DFT results

[PBE] V2CO (R-3m): conventional cell volume (hexagonal axes) = 112.2 Å³, number of formula units Z = 3
[PBEsol] Al₂Lu₅N₂Y (I4/mmm): conventional cell volume (20 atoms) = 390.5 Å³
[MACE-MPA-0 (machine-learned potential)] Ca2Nb2O7 (C2/m): conventional cell volume (Z = 2) = 366.7 Å³
[optB86b-vdW] IrPtSe₄ (P2/m): conventional cell volume (6 atoms) = 121.4 Å³
[PBEsol] MnS₂ (Pnma): conventional cell volume = 187.1 Å³, number of atoms in the cell = 12
[PBE] face-centered tetragonal In: conventional cell volume (2 atoms) = 55.02 Å³
[r2SCAN] CoNi (R3̄m): conventional cell volume (hexagonal axes, 6 atoms) = 63.48 Å³, volume per atom = 10.58 Å³
[PBEsol] AgCd₄Ga₂NaSe₈ (Pm): conventional cell volume = 429.5 Å³, number of atoms in the cell = 16